Computed values

According to r2SCAN, Ca2BaO3 [#164] has a net magnetic moment μ of 0.0 μB per atom. At the r2SCAN with HSE06 band edges level, a missing O atom (VO) in Lu2Ge2O7 [#2] (lattice site 2i, frac. coords [0.04, 0.9, 0.64]) (remark: further charges may be stable) shows a zero-phonon line for hole capture in charge state 0 of 2.98 eV, a structural relaxation energy after a defect of charge 0 captures a hole of 1.58 eV, an average phonon energy for hole capture in charge state 0 of 47 meV, a lower bound on the HR factor for hole capture at charge 0 of 33.9, a classical energy barrier for hole capture by multiphonon emission at charge 0 of 0.31 eV and an emission peak energy for radiative hole capture in charge state 0 of 1.40 eV. According to r2SCAN+U+rVV10 shifted to the HSE06 gap, Co(HSeO3)2·2H2O [#14] has a long-wavelength refractive index of 1.76, a high-frequency dielectric constant of 3.10, a refractive index n (λ = 589 nm) of 1.79, a Δn(λ → ∞) of 0.110, a 589 nm birefringence of 0.119 and an Abbe number of 39. According to r2SCAN+U, V2TaBaO8 [#1] has a theoretical lowest direct bandgap of 0.85 eV and a theoretical band-gap energy (incl. SOC) of 0.65 eV.